Simulation summary

cubic Ca₃Pd₁₂Ag (Im-3m) was studied in r2SCAN, where its volume of the unit cell (32 atoms) equals 533.1 Å³.
Within PBE+D3(BJ), hexagonal AlB₇Sb₈ (P-6m2) is found to have a cell volume V of 362.7 Å³ and a number of formula units Z of 1.
SrLa6In5 (Immm) was studied in r2SCAN, where its unit cell volume (Z = 2) equals 776.6 Å³.
Pd2InGa5 (Immm) was studied in r2SCAN, where its unit cell volume (16 atoms) equals 279.2 Å³.
Within PBEsol, Cd6LaSc (P4/mmm) is found to have a volume of the unit cell of 177.3 Å³, a number of formula units Z of 1 and a volume per atom of 22.17 Å³.
trigonal In₃P₂Sb (P3m1) was studied in r2SCAN, where its volume of the conventional unit cell (Z = 1) equals 172.3 Å³ and its volume per atom equals 28.72 Å³.
alpha-Zn₂V₂O₇ was studied in PBEsol, where its volume of the unit cell (Z = 4) equals 582.0 Å³.
Within PBEsol, TaVO5 (P2/m) (remark: doubtful: it relaxed to a cell whose proportions differ from the given one's by over 8%) is found to have a cell volume (14 atoms) of 219.2 Å³.